HSEsol gives defect chalcopyrite HgGa2Se4 (space group I-4) a unit cell volume of 352.5 Å³ and a number of atoms in the cell of 14.